Calculations on CuNi6Ti (space group P4/mmm, No. 123) with r2SCAN meta-GGA yield an energy above the convex hull of 42 meV atom⁻¹, an atomization energy per atom of 4.75 eV/atom, a DOS(EF) of 0.79 per eV per atom, a band value of the electronic specific heat coefficient of 14.88 mJ/(mol K²) and a mass density of 8.70 g/cm3. With r2SCAN meta-GGA, we obtain for C3Sc4Si3W2 (space group C2/c, No. 15) an energy above the convex hull of 0.0 meV atom⁻¹, an atomization energy per atom of 6.39 eV/atom, a DOS(EF) of 0.30 per eV per atom, a band value of the electronic specific heat coefficient of 8.5 mJ/(mol K²), a mass density of 6.34 g/cm3 and a ΔEf with SOC of -0.636 eV/atom. With r2SCAN meta-GGA, we obtain for AuCFeY2 (space group P4/mmm, No. 123) an energy above the convex hull of 0.0 meV atom⁻¹, an atomization energy per atom of 5.36 eV/atom, a DOS(EF) of 0.36 per eV per atom, a band value of the electronic specific heat coefficient of 4.30 mJ/(mol K²), a mass density of 7.93 g/cm3 and a ΔEf with SOC of -0.585 eV/atom. With r2SCAN meta-GGA, we obtain for FeGe3Y (space group Cmcm, No. 63) an energy above the convex hull of 166 meV atom⁻¹, an atomization energy per atom of 4.36 eV/atom, a DOS(EF) of 0.30 per eV per atom, a band value of the electronic specific heat coefficient of 3.55 mJ/(mol K²) and a mass density of 6.75 g/cm3. Calculations on Al2Co (space group P-62m, No. 189) with r2SCAN meta-GGA yield an energy above the convex hull of 106 meV atom⁻¹, an atomization energy per atom of 4.30 eV/atom, a DOS(EF) of 0.31 per eV per atom, a band value of the electronic specific heat coefficient of 2.22 mJ/(mol K²) and a mass density of 4.90 g/cm3. With r2SCAN meta-GGA, we obtain for IrLa2Ni4Sb3 (space group P-4m2, No. 115) an energy above the convex hull of 76 meV atom⁻¹, an atomization energy per atom of 4.74 eV/atom, a DOS(EF) of 0.76 per eV per atom, a band value of the electronic specific heat coefficient of 18.0 mJ/(mol K²), a mass density of 9.20 g/cm3 and a ΔEf with SOC of -0.613 eV/atom. With r2SCAN meta-GGA, we obtain for AlBaPdPt (space group R3m, No. 160) an energy above the convex hull of 36 meV atom⁻¹, an atomization energy per atom of 4.73 eV/atom, a DOS(EF) of 0.39 per eV per atom, a band value of the electronic specific heat coefficient of 3.64 mJ/(mol K²), a mass density of 8.20 g/cm3 and a ΔEf with SOC of -0.853 eV/atom. Calculations on Se2Sn2Te (space group Immm, No. 71) with r2SCAN+rVV10 yield an energy above the convex hull of 79 meV atom⁻¹, an atomization energy per atom of 3.27 eV/atom, a DOS(EF) of 0.35 per eV per atom, a band value of the electronic specific heat coefficient of 4.10 mJ/(mol K²), a mass density of 6.01 g/cm3 and a ΔEf with SOC of -0.300 eV/atom. With r2SCAN meta-GGA, we obtain for AuGa5 (space group C2/m) an energy above the convex hull of 113 meV atom⁻¹, an atomization energy per atom of 2.94 eV/atom, a DOS(EF) of 0.30 per eV per atom, a band value of the electronic specific heat coefficient of 4.32 mJ/(mol K²), a mass density of 8.31 g/cm3 and a ΔEf with SOC of -0.010 eV/atom. With r2SCAN meta-GGA, we obtain for MgCoSi2 (space group Cmcm) an energy above the convex hull of 55 meV atom⁻¹, an atomization energy per atom of 4.23 eV/atom, a DOS(EF) of 0.33 per eV per atom, a band value of the electronic specific heat coefficient of 3.08 mJ/(mol K²) and a mass density of 4.26 g/cm3. Calculations on Au2MgSn (space group Cmcm, No. 63) with r2SCAN meta-GGA yield an energy above the convex hull of 66 meV atom⁻¹, an atomization energy per atom of 3.28 eV/atom, a DOS(EF) of 0.32 per eV per atom, a band value of the electronic specific heat coefficient of 3.04 mJ/(mol K²), a mass density of 11.29 g/cm3 and a ΔEf with SOC of -0.328 eV/atom. With r2SCAN+rVV10, we obtain for BaMnSe3Yb (space group Cmcm, No. 63) an energy above the convex hull of 10 meV atom⁻¹, an atomization energy per atom of 4.55 eV/atom, a DOS(EF) of 0.17 per eV per atom, a band value of the electronic specific heat coefficient of 2.40 mJ/(mol K²), a mass density of 6.23 g/cm3 and a ΔEf with SOC of -1.874 eV/atom. Calculations on B4Co3Ru3Y2 (space group P2/m, No. 10) with r2SCAN meta-GGA yield an energy above the convex hull of 36 meV atom⁻¹, an atomization energy per atom of 5.96 eV/atom, a DOS(EF) of 0.45 per eV per atom, a band value of the electronic specific heat coefficient of 12.6 mJ/(mol K²) and a mass density of 8.08 g/cm3. With r2SCAN meta-GGA, we obtain for Fe2P4Sr (space group I4/mmm, No. 139) an energy above the convex hull of 98 meV atom⁻¹, an atomization energy per atom of 4.10 eV/atom, a DOS(EF) of 0.43 per eV per atom, a band value of the electronic specific heat coefficient of 7.07 mJ/(mol K²) and a mass density of 4.61 g/cm3. With r2SCAN meta-GGA, we obtain for Dy6Ni2Sn (space group Immm, No. 71) (remark: 4f levels left out) an energy above the convex hull of 37 meV atom⁻¹, a DOS(EF) of 0.83 per eV per atom, a band value of the electronic specific heat coefficient of 17.64 mJ/(mol K²), a mass density of 8.88 g/cm3 and a ΔEf with SOC of -0.435 eV/atom. With r2SCAN meta-GGA, we obtain for Pd2Sr3Zn (space group Pnma, No. 62) an energy above the convex hull of 10 meV atom⁻¹, an atomization energy per atom of 3.02 eV/atom, a DOS(EF) of 0.51 per eV per atom, a band value of the electronic specific heat coefficient of 7.26 mJ/(mol K²) and a mass density of 5.18 g/cm3. Calculations on CSc3Si (space group Cmcm, No. 63) with r2SCAN meta-GGA yield an energy above the convex hull of 51 meV atom⁻¹, an atomization energy per atom of 5.60 eV/atom, a DOS(EF) of 0.44 per eV per atom, a band value of the electronic specific heat coefficient of 5.15 mJ/(mol K²) and a mass density of 3.35 g/cm3. With r2SCAN meta-GGA, we obtain for AlBaMg11 (space group C2/m, No. 12) an energy above the convex hull of 11 meV atom⁻¹, an atomization energy per atom of 1.94 eV/atom, a DOS(EF) of 0.40 per eV per atom, a band value of the electronic specific heat coefficient of 12.2 mJ/(mol K²) and a mass density of 2.24 g/cm3. With r2SCAN meta-GGA, we obtain for In4La2Y3 (space group P2_1/c, No. 14) an energy above the convex hull of 0.0 meV atom⁻¹, an atomization energy per atom of 3.95 eV/atom, a DOS(EF) of 0.62 per eV per atom, a band value of the electronic specific heat coefficient of 13.14 mJ/(mol K²) and a mass density of 6.03 g/cm3. With r2SCAN meta-GGA, we obtain for Pd12Si7Sr2 (space group P-6, No. 174) an energy above the convex hull of 12 meV atom⁻¹, an atomization energy per atom of 4.80 eV/atom, a DOS(EF) of 0.45 per eV per atom, a band value of the electronic specific heat coefficient of 22.3 mJ/(mol K²) and a mass density of 8.13 g/cm3. Calculations on Ca2FN2 (space group C2/c, No. 15) with r2SCAN meta-GGA yield an energy above the convex hull of 72 meV atom⁻¹, an atomization energy per atom of 4.69 eV/atom, a DOS(EF) of 0.23 per eV per atom, a band value of the electronic specific heat coefficient of 2.75 mJ/(mol K²) and a mass density of 2.86 g/cm3. Calculations on As4HfNiPd3TiZr (space group Pm, No. 6) with r2SCAN meta-GGA yield an energy above the convex hull of 17 meV atom⁻¹, an atomization energy per atom of 4.94 eV/atom, a DOS(EF) of 0.11 per eV per atom, a band value of the electronic specific heat coefficient of 2.8 mJ/(mol K²), a mass density of 8.79 g/cm3 and a ΔEf with SOC of -0.830 eV/atom. With r2SCAN meta-GGA, we obtain for Ti4CAs2 (space group Pbam) an energy above the convex hull of 52 meV atom⁻¹, an atomization energy per atom of 5.57 eV/atom, a DOS(EF) of 0.60 per eV per atom, a band value of the electronic specific heat coefficient of 9.87 mJ/(mol K²) and a mass density of 5.48 g/cm3. Calculations on Na4AgCu3F12 (space group Im-3) with r2SCAN+U yield an energy above the convex hull of 100 meV atom⁻¹, a DOS(EF) of 0.72 per eV per atom, a band value of the electronic specific heat coefficient of 33.8 mJ/(mol K²) and a mass density of 4.08 g/cm3.